crystal	symmetry	functional	result
Ca<sub>5</sub>Po<sub>4</sub>Se	Immm	r²SCAN+rVV10	field gradient Vzz (Se) -3.51 ×10²¹ V/m²; field gradient's asymmetry (Se) 0.03
La<sub>4</sub>S<sub>7</sub>	I-42m	r²SCAN	field gradient Vzz (La) 8.97 ×10²¹ V/m²; field gradient's asymmetry (La) 0.43; quadrupole coupling size (La) 44.7 MHz; highest NQR line (La) 9.39 MHz
AgAu<sub>2</sub>GaSr	I-4m2	r²SCAN	field gradient Vzz (Sr) 4.14 ×10²¹ V/m²; field gradient's asymmetry (Sr) 0.00; quadrupole coupling size (Sr) 30.5 MHz; highest NQR line (Sr) 5.09 MHz; field gradient Vzz (Ag) 1.21 ×10²¹ V/m²; field gradient's asymmetry (Ag) 0.00
AgBaScTe<sub>3</sub>	Cmcm	r²SCAN+rVV10	field gradient Vzz (Sc) 1.11 ×10²¹ V/m²; field gradient's asymmetry (Sc) 0.49; quadrupole coupling size (Sc) 5.90 MHz; highest NQR line (Sc) 1.23 MHz
F<sub>2</sub>MgMn<sub>2</sub>O<sub>8</sub>P<sub>2</sub>	P1	r²SCAN+U	field gradient Vzz (Mg) -1.32 ×10²¹ V/m²; field gradient's asymmetry (Mg) 0.43; quadrupole coupling size (Mg) 6.34 MHz; highest NQR line (Mg) 1.84 MHz
Al<sub>2</sub>PdRhTi<sub>2</sub>	P-6m2	r²SCAN	field gradient Vzz (Pd) 7.62 ×10²¹ V/m²; field gradient's asymmetry (Pd) 0.00; quadrupole coupling size (Pd) 122 MHz; highest NQR line (Pd) 36.5 MHz
Cr<sub>8</sub>N	P4<sub>2</sub>/mnm	r²SCAN	field gradient Vzz (N) -1.95 ×10²¹ V/m²; field gradient's asymmetry (N) 0.36; quadrupole coupling size (N) 0.964 MHz; highest NQR line (N) 0.810 MHz
Bi6US12	R-3	r²SCAN+rVV10	field gradient Vzz (Bi) -8.04 ×10²¹ V/m²; field gradient's asymmetry (Bi) 0.74; quadrupole coupling size (Bi) 82.0 MHz; highest NQR line (Bi) 13.0 MHz; field gradient Vzz (U) 9.99 ×10²¹ V/m²; field gradient's asymmetry (U) 0.00
Mg2Co3O8	P-1	r²SCAN+U	field gradient Vzz (Mg) -0.86 ×10²¹ V/m²; field gradient's asymmetry (Mg) 0.18; quadrupole coupling size (Mg) 4.12 MHz; highest NQR line (Mg) 1.23 MHz
BRh<sub>4</sub>Sr	P6/mmm	r²SCAN	field gradient Vzz (B) -0.37 ×10²¹ V/m²; field gradient's asymmetry (B) 0.00; quadrupole coupling size (B) 0.364 MHz; highest NQR line (B) 0.182 MHz
Au5Si	Cm	r²SCAN	field gradient Vzz (Si) 1.55 ×10²¹ V/m²; field gradient's asymmetry (Si) 0.86
CaCr<sub>2</sub>S<sub>4</sub>	Imma	r²SCAN	field gradient Vzz (Ca) -1.34 ×10²¹ V/m²; field gradient's asymmetry (Ca) 0.12; quadrupole coupling size (Ca) 1.32 MHz; highest NQR line (Ca) 0.282 MHz
CrZn<sub>3</sub>	I4/mmm	r²SCAN	field gradient Vzz (Cr) 0.38 ×10²¹ V/m²; field gradient's asymmetry (Cr) 0.00; quadrupole coupling size (Cr) 1.38 MHz; highest NQR line (Cr) 0.690 MHz
C<sub>2</sub>CoN<sub>7</sub>Sr<sub>6</sub>	P2<sub>1</sub>2<sub>1</sub>2	r²SCAN	field gradient Vzz (Co) 1.40 ×10²¹ V/m²; field gradient's asymmetry (Co) 0.35; quadrupole coupling size (Co) 14.2 MHz; highest NQR line (Co) 3.01 MHz; field gradient Vzz (C) -3.80 ×10²¹ V/m²; field gradient's asymmetry (C) 0.06
In<sub>3</sub>La<sub>2</sub>Pt<sub>4</sub>Si	P-4m2	r²SCAN	field gradient Vzz (La) 1.12 ×10²¹ V/m²; field gradient's asymmetry (La) 0.30; quadrupole coupling size (La) 5.60 MHz; highest NQR line (La) 1.19 MHz; field gradient Vzz (Si) -1.14 ×10²¹ V/m²; field gradient's asymmetry (Si) 0.00
NiPtSi<sub>4</sub>Y<sub>2</sub>	Amm2	r²SCAN	field gradient Vzz (Ni) -1.04 ×10²¹ V/m²; field gradient's asymmetry (Ni) 0.17; quadrupole coupling size (Ni) 4.07 MHz; highest NQR line (Ni) 2.04 MHz
LaPtRh	P-6m2	r²SCAN	field gradient Vzz (La) -7.42 ×10²¹ V/m²; field gradient's asymmetry (La) 0.00; quadrupole coupling size (La) 36.9 MHz; highest NQR line (La) 7.92 MHz; field gradient's asymmetry (Rh) 0.00
C<sub>7</sub>H<sub>10</sub>CuF<sub>6</sub>NS<sub>2</sub>	C2/c	r²SCAN+rVV10	field gradient Vzz (N) -6.05 ×10²¹ V/m²; field gradient's asymmetry (N) 0.07; quadrupole coupling size (N) 2.99 MHz; highest NQR line (N) 2.30 MHz; field gradient Vzz (Cu) -1.38 ×10²¹ V/m²; field gradient's asymmetry (Cu) 0.14
Cl<sub>2</sub>F<sub>4</sub>NaV	C2/m	r²SCAN	field gradient Vzz (Na) 1.39 ×10²¹ V/m²; field gradient's asymmetry (Na) 0.00; quadrupole coupling size (Na) 3.49 MHz; highest NQR line (Na) 1.74 MHz; field gradient Vzz (V) 5.75 ×10²¹ V/m²; field gradient's asymmetry (V) 0.00
CoH<sub>3</sub>Mg	Pm-3m	r²SCAN	field gradient Vzz (Mg) 0.00 ×10²¹ V/m²; field gradient Vzz (Co) 0.00 ×10²¹ V/m²; field gradient Vzz (H) 1.18 ×10²¹ V/m²; field gradient's asymmetry (H) 0.00; quadrupole coupling size (H) 0.082 MHz; highest NQR line (H) 0.061 MHz
B<sub>2</sub>BaS<sub>6</sub>	Cmce	r²SCAN	field gradient Vzz (Ba) -6.53 ×10²¹ V/m²; field gradient's asymmetry (Ba) 0.42; quadrupole coupling size (Ba) 37.3 MHz; highest NQR line (Ba) 19.2 MHz; field gradient Vzz (B) 0.121 ×10²¹ V/m²; field gradient's asymmetry (B) 0.50
In<sub>4</sub>Mg<sub>2</sub>Sr	I4/mmm	r²SCAN	field gradient Vzz (Sr) 1.95 ×10²¹ V/m²; field gradient's asymmetry (Sr) 0.00; quadrupole coupling size (Sr) 14.4 MHz; highest NQR line (Sr) 2.39 MHz; field gradient Vzz (Mg) -1.02 ×10²¹ V/m²; field gradient's asymmetry (Mg) 0.00
polarite (BiPbPd<sub>2</sub>)	-	r²SCAN	field gradient Vzz (Bi) -15.3 ×10²¹ V/m²; field gradient's asymmetry (Bi) 0.61; quadrupole coupling size (Bi) 157 MHz; highest NQR line (Bi) 25.3 MHz
CeRhSi<sub>2</sub>	Cmcm	r²SCAN	field gradient Vzz (Rh) -1.98 ×10²¹ V/m²; field gradient's asymmetry (Rh) 0.68